Simulation summary

MgCo8 (space group I4/mmm) | r²SCAN | absorption of a small sphere in water (400 to 700 nm) 15 μm²/μm³ | absorption of a small sphere in water (700 to 1350 nm) 4.2 μm²/μm³
Ta4C3 (space group C2/m) | r²SCAN | absorption of a small sphere in water (400 to 700 nm) 14 μm²/μm³ | absorption of a small sphere in water (700 to 1350 nm) 5.4 μm²/μm³
Y3Ag4Al4 (space group Immm) | r²SCAN | absorption of a small sphere in water (400 to 700 nm) 24 μm²/μm³ | absorption of a small sphere in water (700 to 1350 nm) 6.1 μm²/μm³
Zr6CuZn (space group Pm-3) | r²SCAN | absorption of a small sphere in water (400 to 700 nm) 14 μm²/μm³ | absorption of a small sphere in water (700 to 1350 nm) 3.2 μm²/μm³
CaLa6Mg5 (space group Cmmm) | r²SCAN | absorption of a small sphere in water (400 to 700 nm) 23 μm²/μm³ | absorption of a small sphere in water (700 to 1350 nm) 4.5 μm²/μm³
SrScRh2 (space group P4/mmm) | r²SCAN | absorption of a small sphere in water (400 to 700 nm) 23 μm²/μm³ | absorption of a small sphere in water (700 to 1350 nm) 6.8 μm²/μm³
LaYPdAu (space group Amm2) | r²SCAN | absorption of a small sphere in water (400 to 700 nm) 24 μm²/μm³ | absorption of a small sphere in water (700 to 1350 nm) 7.7 μm²/μm³
LaNiNb2N4 (space group Cmcm) | r²SCAN | absorption of a small sphere in water (400 to 700 nm) 13 μm²/μm³ | absorption of a small sphere in water (700 to 1350 nm) 3.4 μm²/μm³
Sr2Pd3CuSi2 (space group P3m1) | r²SCAN | absorption of a small sphere in water (400 to 700 nm) 36 μm²/μm³ | absorption of a small sphere in water (700 to 1350 nm) 2.5 μm²/μm³
Nd5Bi3 (space group P63/mcm) | r²SCAN+rVV10 | absorption of a small sphere in water (400 to 700 nm) 13 μm²/μm³ | absorption of a small sphere in water (700 to 1350 nm) 6.4 μm²/μm³
ScNi4Cu2 (space group I4/mmm) | r²SCAN | absorption of a small sphere in water (400 to 700 nm) 15 μm²/μm³ | absorption of a small sphere in water (700 to 1350 nm) 3.9 μm²/μm³
Hf3NiRh2InAl2 (space group Amm2) | r²SCAN | absorption of a small sphere in water (400 to 700 nm) 12 μm²/μm³ | absorption of a small sphere in water (700 to 1350 nm) 4.2 μm²/μm³
AgS2 (space group P2/c) | r²SCAN | absorption of a small sphere in water (400 to 700 nm) 17 μm²/μm³ | absorption of a small sphere in water (700 to 1350 nm) 11 μm²/μm³
YCuAl11 (space group C2/m) | r²SCAN | absorption of a small sphere in water (400 to 700 nm) 6.0 μm²/μm³ | absorption of a small sphere in water (700 to 1350 nm) 1.4 μm²/μm³
BaNi2Ge (space group Pmmn) | r²SCAN | absorption of a small sphere in water (400 to 700 nm) 23 μm²/μm³ | absorption of a small sphere in water (700 to 1350 nm) 5.2 μm²/μm³
NbTe4 (space group P4/mcc) | r²SCAN+rVV10 | absorption of a small sphere in water (400 to 700 nm) 9.7 μm²/μm³ | absorption of a small sphere in water (700 to 1350 nm) 3.7 μm²/μm³
Ba3AuBi3 (space group Imm2) | r²SCAN+rVV10 | absorption of a small sphere in water (400 to 700 nm) 15 μm²/μm³ | absorption of a small sphere in water (700 to 1350 nm) 4.0 μm²/μm³
HfAu4In (space group C2/m) | r²SCAN | absorption of a small sphere in water (400 to 700 nm) 13 μm²/μm³ | absorption of a small sphere in water (700 to 1350 nm) 3.7 μm²/μm³
AlP3 (space group R-3m) | r²SCAN | absorption of a small sphere in water (400 to 700 nm) 5.5 μm²/μm³ | absorption of a small sphere in water (700 to 1350 nm) 0.44 μm²/μm³
CaHfRh (space group P4/nmm) | r²SCAN | absorption of a small sphere in water (400 to 700 nm) 19 μm²/μm³ | absorption of a small sphere in water (700 to 1350 nm) 5.3 μm²/μm³
NbV4W3 (space group Pmmm) | r²SCAN | absorption of a small sphere in water (400 to 700 nm) 11 μm²/μm³ | absorption of a small sphere in water (700 to 1350 nm) 5.0 μm²/μm³
AuZnAl (space group F-43m) | r²SCAN | absorption of a small sphere in water (400 to 700 nm) 32 μm²/μm³ | absorption of a small sphere in water (700 to 1350 nm) 1.2 μm²/μm³
Ca2PtSb (space group P21/m) | r²SCAN+rVV10 | absorption of a small sphere in water (400 to 700 nm) 19 μm²/μm³ | absorption of a small sphere in water (700 to 1350 nm) 6.5 μm²/μm³